Computed values

* Au2Rh3IrLa4 (Cm): r²SCAN shortest distance from La to its first shell of neighbours 2.880 Å, longest distance from La to its first shell of neighbours 3.476 Å